DFT results

[vdW-DF2] fluorite-type SrCl2 (space group Fm-3m): unit cell volume = 357.9 Å³, number of atoms in the cell = 12